Computed values

cubic Ni$_{4}$PdIn in F-43m
functional: r2SCAN meta-GGA
energy above hull: 128 meV/atom
cohesive energy: 4.25 eV/atom
states at Fermi level: 0.74 per eV per atom
unenhanced Sommerfeld coefficient: 10.44 mJ/(mol K²)
density: 9.96 g/cm³